Crystal  Space group  expt.  Theory  Remark  Result
a-Ni-B-P (40 at.% B and 8 at.% P, balance Ni)  -  -  r2SCAN  a learned potential made the glass  density 6.82 g/cm³
N5Sc6  C2/m  -  r2SCAN  -  density 4.09 g/cm³; energy above competing phases -16 meV/atom; cohesive energy 6.38 eV/atom; states at Fermi level 0.20 per eV per atom
As8Ca2Os3Ru5Sr2  P2  -  r2SCAN  -  density 8.40 g/cm³; energy above competing phases 100 meV/atom; cohesive energy 4.94 eV/atom; states at Fermi level 0.34 per eV per atom
Al2O3-HfO2-SiO2-La2O3 glass (37.7 mol% HfO2, 17.4 mol% SiO2 and 5.8 mol% La2O3, balance Al2O3)  -  -  r2SCAN+rVV10  a learned potential made the glass  density 5.26 g/cm³
chalcopyrite InLiS2  -  InLiS2 (orthorhombic, Pna21): density = 3.54 g/cm³  r2SCAN+rVV10  -  density 3.44 g/cm³; cohesive energy 3.73 eV/atom
Fe3Se5Ta  P-1  -  r2SCAN+rVV10  -  density 6.39 g/cm³; energy above competing phases 24 meV/atom; cohesive energy 4.61 eV/atom
Nb8Fe2PdSb4  I-42m  -  r2SCAN  -  density 8.71 g/cm³
In6S2Se2Te5  C2/m  -  r2SCAN+D3(BJ)  -  density 6.003 g/cm³; mean distance to the nearest neighbour 2.714 Å; lattice constant a 21.44 Å; lattice constant b 4.079 Å; lattice constant c 10.10 Å; β of the conventional cell 103.9 °
Sr4C3  P4/mmm  -  r2SCAN  -  density 2.87 g/cm³; cohesive energy 4.19 eV/atom; states at Fermi level 0.34 per eV per atom
N2O3Ti4  P4/nmm  -  r2SCAN  -  density 5.00 g/cm³; cohesive energy 6.71 eV/atom; states at Fermi level 0.33 per eV per atom
MnNiO3  Pnna  -  r2SCAN+U  -  density 5.26 g/cm³; energy above competing phases 117 meV/atom
Ag2Sn  P-3m1  -  r2SCAN+rVV10  -  density 9.33 g/cm³; energy above competing phases 117 meV/atom; cohesive energy 3.15 eV/atom; states at Fermi level 0.30 per eV per atom